Simulation summary

Q: What does HSE06 give for RhBaSi3 in No. 107 (remark: without LO-TO splitting)?
A: The highest-frequency Γ mode without LO–TO splitting is 322 cm-1.

Task: estimate the HSE06 result for Eu2AtBr3 in No. 186.
Answer: calculated lowest direct bandgap 3.12 eV and calculated electronic band gap Eg with SOC included 2.85 eV

Q: What does r2SCAN give for Zr2Se3 in No. 163?
A: The maximum ρλ over the transport axes is 141 ×10⁻¹⁶ Ω m².

Q: What does PBEsol+DMFT give for löllingite (FeAs2) (at 2 gigapascals)?
A: The largest lasting magnetic moment of any d shell in the paramagnetic regime is 0.267 Bohr magnetons and the largest unscreened (instantaneous) d-shell local moment is 1.638 Bohr magnetons.

Q: What does r2SCAN+U give for SrFeTeO6 in P-31c?
A: The bulk modulus divided by modulus of rigidity is 2.21, the compressional wave velocity is 5.68 km/s, the transverse speed of sound is 3.02 km/s, the average sound velocity is 3.37 km/s, the T_Debye is 419 K and the minimal lattice thermal conductivity (k_min) is 1.1 W/(m K).

Task: estimate the r2SCAN+rVV10 result for C4N2S2BrCl in No. 62.
Answer: electric field gradient Vzz at Br 81.1 ×10²¹ V/m², η of the EFG at Br 0.05, magnitude of the Br quadrupole coupling constant 605 MHz, highest NQR transition frequency for Br 303 MHz, electric field gradient Vzz at Cl 36.8 ×10²¹ V/m² and η of the EFG at Cl 0.13

Q: What does HSE06 with spin–orbit coupling give for electrons in In2Se5 in Cc?
A: The thermoelectric power at 300 K and a carrier density of 1e+18 cm⁻³ is -351 μV K⁻¹, the thermoelectric power at 300 K and a carrier density of 1e+19 cm⁻³ is -168 μV K⁻¹ and the thermoelectric power at 300 K and a carrier density of 1e+20 cm⁻³ is -55 μV K⁻¹.

Q: What does r2SCAN give for LaSi on Si(001), with segregated Ti?
A: The interfacial energy γ is 0.41 J/m².

Task: estimate the HSE06 with spin–orbit coupling result for p-type transport in Sn7GeO16 in No. 71.
Answer: thermoelectric power at 900 K and a carrier density of 1e+18 cm⁻³ 688 μV K⁻¹, thermoelectric power at 900 K and a carrier density of 1e+19 cm⁻³ 490 μV K⁻¹, thermoelectric power at 900 K and a carrier density of 1e+20 cm⁻³ 294 μV K⁻¹ and thermoelectric power at 900 K and a carrier density of 1e+21 cm⁻³ 112 μV K⁻¹

Q: What does r2SCAN give for SmBi2O4Br in P4/mmm (at 600 K)?
A: The median mean free path Λ of thermal energy carriers is 18 nm, the median speed of heat-carrying phonons is 2.1 km/s and the median lifetime of heat-carrying phonons is 7.5 ps.

Q: What does r2SCAN give for Al3Au8Ca3 in No. 12?
A: The elastic modulus c44 is 38.9 GPa, the elastic modulus c55 is 23.5 GPa, the elastic modulus c66 is 26.5 GPa, the elastic modulus c15 is -15.0 GPa, the elastic modulus c25 is 2.8 GPa and the elastic modulus c35 is -9.7 GPa.

Q: What does HSE06 give for VBa3O5 in No. 130?
A: The high-frequency dielectric constant is 3.78, the n is 1.94, the birefringence magnitude is 0.027, the reflectance R (hν < Eg) is 0.103 and the electronic polarizability αe is 18.2 Å³ per formula unit.

Task: estimate the r2SCAN result for TaCr2Ba4S9 in No. 150.
Answer: formation energy per atom -1.82 eV/atom

Q: What does r2SCAN with HSE06 band edges give for a B-on-Si substitution (BSi) in HP2-SiS2 in No. 14 (Wyckoff position 4e at (0.06, 0.14, 0.34)) (remark: further charges may be stable)?
A: The E_ZPL (electron capture, initial charge 0) is 2.70 eV, the relaxation energy for electron capture in charge state 0 is 0.50 eV, the mean phonon energy ħω for electron capture at q = 0 is 50 meV, the Huang–Rhys factor S (lower bound, electron capture, q = 0) is 9.9, the classical ΔEb for nonradiative electron capture at charge 0 is 2.44 eV and the PL band maximum ħω_max for radiative capture of a CBM electron in charge state 0 is 2.21 eV.

Task: estimate the r2SCAN+rVV10 result for SnLa3CsTe3 in No. 59.
Answer: K0 37 GPa

Q: What does r2SCAN give for MgIrGa2 in P21/c?
A: The hull distance is 0.0 meV atom⁻¹, the cohesive energy (E_coh) is 4.18 eV/atom, the volumetric mass density is 8.97 g/cm³ and the spin-orbit-corrected formation energy per atom is -0.541 eV/atom.

Q: What does r2SCAN give for La2ReOs2B5 in C2?
A: The ε2 at 0.5 eV excluding the intraband (Drude) term is 23, the ε2 at 0.75 eV excluding the intraband (Drude) term is 24, the ε2 at 1 eV excluding the intraband (Drude) term is 19, the ε2 at 1.25 eV excluding the intraband (Drude) term is 19, the ε2 at 1.5 eV excluding the intraband (Drude) term is 20 and the ε2 at 2 eV excluding the intraband (Drude) term is 17.

Task: estimate the r2SCAN+rVV10 result for the (010) surface of C10H18N2O7 in Pc (ending in half a plane of H over HO (out of CHO), H (out of CH), CH, CH (out of CH2), C (out of CH3), H, O, C (out of CON), ON (out of CON), 3 H (out of CH3), H (out of CH2), C (out of CH), C (out of CHO), H, half a plane of H and H).
Answer: H surface-atom displacement along the outward normal, referenced to the slab center -0.21 Å

Task: estimate the r2SCAN result for Y4N3S in No. 166.
Answer: magnetization M 0.00 μB/atom

Q: What does r2SCAN give for a-Ta77Si23 (at.%) (remark: a learned potential made the glass)?
A: The harmonic specific heat at 100 K is 0.109 J/(g K), the harmonic specific heat at 150 K is 0.133 J/(g K), the harmonic specific heat at 200 K is 0.146 J/(g K), the harmonic specific heat at 250 K is 0.154 J/(g K), the harmonic specific heat at 300 K is 0.159 J/(g K) and the harmonic specific heat at 400 K is 0.164 J/(g K).

Q: What does r2SCAN give for Sc8InS4 in I4/m?
A: The elastic modulus c11 is 124 GPa, the elastic modulus c12 is 60.6 GPa, the elastic modulus c13 is 51.5 GPa, the elastic modulus c33 is 156 GPa, the elastic modulus c44 is 54.9 GPa and the elastic modulus c66 is 39.9 GPa.

Task: estimate the r2SCAN result for Al4InN5 in No. 160.
Answer: lowest optical-branch frequency at the BZ center (negative for an imaginary mode) 83.06 cm-1, isotropic average of the lattice thermal conductivity tensor at 300 K 89.34 W/(m K), basal-plane (⊥ c) lattice thermal conductivity at T = 300 K 121.1 W/(m K) and directionally averaged lattice thermal conductivity at 300 K without isotope scattering 89.71 W/(m K)

Task: estimate the r2SCAN result for AlAg2Mg in No. 123.
Answer: spectral width of the hyperbolic regime 0.00 eV and average imaginary part of the interband relative permittivity (800–2500 nm) 17

Q: What does r2SCAN+D3(BJ)-ATM give for a Hg-on-Al substitution (HgAl) in AlGa2AsSe3 in No. 8 (1-in-6 replacement)?
A: The calculated ε(lowest unoccupied) − ε(highest occupied) is 0.000 eV.

Q: What does r2SCAN with HSE06 band edges give for a F-on-S substitution (FS) in ZnMg2SeS2 in No. 36 (growth conditions giving the lowest defect formation energy) (remark: further charges may be stable)?
A: The energy of formation for net charge +1 with the electron chemical potential at the VBM is -0.79 eV, the energy of formation for net charge 0 with the electron chemical potential at the VBM is 2.18 eV and the energy of formation for net charge -1 with the electron chemical potential at the VBM is 5.05 eV.

Q: What does r2SCAN give for PdBa2 in No. 62?
A: The electric field gradient Vzz at Pd is -4.42 ×10²¹ V/m², the η of the EFG at Pd is 0.74, the magnitude of the Pd quadrupole coupling constant is 70.5 MHz and the highest NQR transition frequency for Pd is 19.5 MHz.

Q: What does HSE06 give for Mn5Ni in P-62m?
A: The N(E) within ~0.2 eV of EF is 0.825 states/eV per atom, the second-order elastic constant C11 is 358.4 GPa, the second-order elastic constant C12 is 359.2 GPa, the second-order elastic constant C13 is 221.8 GPa, the second-order elastic constant C33 is 545.9 GPa and the second-order elastic constant C44 is 101.4 GPa.

Task: estimate the r2SCAN result for TaNaS3 in No. 15.
Answer: formation energy per atom -1.21 eV/atom

Q: What does r2SCAN give for Sn7Cu6NiMg6Li2 in No. 146?
A: The atomic volume is 18.7 A^3/atom.

Task: estimate the r2SCAN result for Zn4PdZr5 in No. 123.
Answer: atomic volume 18.4 A^3/atom

Q: What does HSE06 give for the (10-11) surface of alpha-Ti in P63/mmc (6.6 Å film)?
A: The N(E) within ~0.2 eV of EF is 1.059 states/eV per atom.

Q: What does r2SCAN give for a dilute B-on-Ge substitution (BGe) in Rh2LaGe2 in No. 139?
A: The solution energy referenced to the solute chemical potential at saturation is 0.42 eV and the volume change ΔV is -6.5 Å³ per solute atom.